Simulation summary

r2SCAN+rVV10 predicts that C15H16N2O2 in P21 has a unit cell volume (Z = 2) of 606.9 Å³.